Simulation summary

compound	symmetry	system	functional	remark	result
SnNi₂LaAs	P4/nmm, #129	-	r2SCAN meta-GGA	-	orbital-resolved DOS at EF for As 4p (eV⁻¹ per As atom) 0.35
ZnBa₂Si₂O₇	C2/c, #15	silicon-site phosphorus, growth conditions most conducive to defect formation	r2SCAN with HSE06 band edges	-	formation energy (EF = Eg/2) 0.09 eV
Bi₃Ba₄SbO₁₂	C2/m, #12	electron carriers	r2SCAN + spin-orbit coupling	The undoped crystal's own electrons and holes change the coefficient by 10 μV/K or more up to 10¹⁸ per cm³ at 900 K, and the second set's often at heavier doping and lower temperature too. Those values hang on the gap, and on giving electrons and holes the same relaxation time. r2SCAN usually makes a gap too narrow. HSE06 gives these bands a gap of 1.33 eV	300 K Seebeck coefficient when doped to 1e+18 carriers per cubic centimeter -418 uV/K; 300 K Seebeck coefficient when doped to 1e+19 carriers per cubic centimeter -232 uV/K; 300 K Seebeck coefficient when doped to 1e+20 carriers per cubic centimeter -117 uV/K; 300 K Seebeck coefficient when doped to 1e+21 carriers per cubic centimeter -38 uV/K
AlGaRu₂	Fm3̄m, #225	-	r2SCAN meta-GGA	-	interband ε2 averaged over 800–2500 nm 6.9